Simulation summary

Crystal; Symmetry; Theory; Result
Bi2Ti7; P-62m, No. 189; r²SCAN; "energy above hull 90 meV/atom; cohesive energy 4.23 eV/atom; states at Fermi level 0.76 per eV per atom; unenhanced Sommerfeld coefficient 16.11 mJ/(mol K²); density 7.18 g/cm³; formation energy with spin-orbit coupling -0.057 eV/atom"
InTe5; Cm, No. 8; r2SCAN+rVV10; "energy above hull 97 meV/atom; cohesive energy 2.61 eV/atom; states at Fermi level 0.62 per eV per atom; unenhanced Sommerfeld coefficient 8.76 mJ/(mol K²); density 6.66 g/cm³; formation energy with spin-orbit coupling -0.088 eV/atom"
Zr2CoCuSn2; P3m1; r²SCAN; "energy above hull 0.0 meV/atom; cohesive energy 4.89 eV/atom; states at Fermi level 0.08 per eV per atom; unenhanced Sommerfeld coefficient 1.08 mJ/(mol K²); density 8.04 g/cm³; formation energy with spin-orbit coupling -0.466 eV/atom"
Al2MnNiRh2Ti2; P-4m2, No. 115; r²SCAN; "energy above hull 0.0 meV/atom; cohesive energy 5.19 eV/atom; states at Fermi level 0.36 per eV per atom; unenhanced Sommerfeld coefficient 6.80 mJ/(mol K²); density 7.35 g/cm³"
Al2Ni3Pt4; C2/m, No. 12; r²SCAN; "energy above hull 64 meV/atom; cohesive energy 5.44 eV/atom; states at Fermi level 0.68 per eV per atom; unenhanced Sommerfeld coefficient 14.40 mJ/(mol K²); density 14.01 g/cm³; formation energy with spin-orbit coupling -0.552 eV/atom"
Mg5Sb; Cmmm, No. 65; r²SCAN; "energy above hull 108 meV/atom; cohesive energy 1.96 eV/atom; states at Fermi level 0.38 per eV per atom; unenhanced Sommerfeld coefficient 5.34 mJ/(mol K²); density 2.98 g/cm³; formation energy with spin-orbit coupling -0.106 eV/atom"
Mn3Nb2Ru; C2/m, No. 12; r²SCAN; "energy above hull 31 meV/atom; cohesive energy 4.92 eV/atom; states at Fermi level 1.04 per eV per atom; unenhanced Sommerfeld coefficient 14.76 mJ/(mol K²); density 8.41 g/cm³"
double hexagonal close-packed iron monohydride (FeH); -; r²SCAN; "energy above hull 71 meV/atom; cohesive energy 3.43 eV/atom; states at Fermi level 0.47 per eV per atom; unenhanced Sommerfeld coefficient 2.22 mJ/(mol K²); density 6.90 g/cm³"
RhSbSc; Pnma, No. 62; r²SCAN; "energy above hull 61 meV/atom; cohesive energy 4.99 eV/atom; states at Fermi level 0.43 per eV per atom; unenhanced Sommerfeld coefficient 3.03 mJ/(mol K²); density 7.77 g/cm³; formation energy with spin-orbit coupling -0.985 eV/atom"
Cu4GaSi3Sr2; P-4m2, No. 115; r²SCAN; "energy above hull 57 meV/atom; cohesive energy 3.93 eV/atom; states at Fermi level 0.39 per eV per atom; unenhanced Sommerfeld coefficient 9.1 mJ/(mol K²); density 5.53 g/cm³"
LaYPtCu; Amm2; r²SCAN; "energy above hull 39 meV/atom; cohesive energy 5.16 eV/atom; states at Fermi level 0.75 per eV per atom; unenhanced Sommerfeld coefficient 7.08 mJ/(mol K²); density 8.58 g/cm³; formation energy with spin-orbit coupling -0.737 eV/atom"
WFe2Be; Fm-3m; r²SCAN; "energy above hull 225 meV/atom; cohesive energy 5.17 eV/atom; states at Fermi level 0.34 per eV per atom; unenhanced Sommerfeld coefficient 3.24 mJ/(mol K²); density 10.79 g/cm³; formation energy with spin-orbit coupling 0.113 eV/atom"
CuIn2AsS2; I-4m2; r²SCAN; "energy above hull 34 meV/atom; cohesive energy 3.43 eV/atom; states at Fermi level 0.004 per eV per atom; unenhanced Sommerfeld coefficient 0.06 mJ/(mol K²); density 5.08 g/cm³"
LaMgGe; Pnma; r²SCAN; "energy above hull 10 meV/atom; cohesive energy 3.88 eV/atom; states at Fermi level 0.39 per eV per atom; unenhanced Sommerfeld coefficient 2.76 mJ/(mol K²); density 5.23 g/cm³"
CuFe2Zr3; P4/mmm, No. 123; r²SCAN; "energy above hull 92 meV/atom; cohesive energy 5.12 eV/atom; states at Fermi level 0.81 per eV per atom; unenhanced Sommerfeld coefficient 11.46 mJ/(mol K²); density 7.38 g/cm³"
AgCoSe4; P2/m, No. 10; r²SCAN; "energy above hull 49 meV/atom; cohesive energy 3.11 eV/atom; states at Fermi level 0.20 per eV per atom; unenhanced Sommerfeld coefficient 2.88 mJ/(mol K²); density 6.45 g/cm³"